Simulation summary

compound, space group, theory, electron density of states mass [m_e], effective density of conduction states at 300 K [per cm³], distance to the next conduction band of its spin [eV], distance to the conduction bottom of the other spin [eV], hole mass [m_e], hole density of states mass [m_e]
Na₂Cu(SeO₄)₂, "P1̄, #2", DFT (r2SCAN), 8.9, 6.7e+20, 2.32, 1.64, 13, 8.2